| formula | symmetry | method | result |
|---|---|---|---|
| Ba2CuAuP2 | P-6m2, #187 | r²SCAN+rVV10 | elastic constant C11 123 GPa; elastic constant C12 42.6 GPa; elastic constant C13 44.2 GPa; elastic constant C33 98.5 GPa; elastic constant C44 38.0 GPa |
| Sc2Pd2Ge | C2/c, #15 | r2SCAN meta-GGA | elastic constant C11 183 GPa; elastic constant C12 104 GPa; elastic constant C13 91.0 GPa; elastic constant C22 150 GPa; elastic constant C23 92.3 GPa; elastic constant C33 194 GPa |